CoBr2·2H2O in C2/m, No. 12; r2SCAN+U+rVV10 shifted to the HSE06 gap; threshold energy for direct absorption of 1 per micrometer 4.63 eV; computed optical absorption onset relative to E_g 0.67 eV; threshold energy for direct absorption of 10 per micrometer 5.06 eV; optical absorption coefficient for vertical transitions at a wavelength of 589 nm 0.00 per μm; ideal solar cell efficiency for a 0.5 μm thick absorber with direct absorption only 0.0 %